Calculated properties

Q: What does PBE+D3(BJ) give for trigonal WReS₃Se [P3m1]?
A: The unit cell volume is 105.7 Å³, the number of atoms in the cell is 6 and the volume per atom is 17.61 Å³.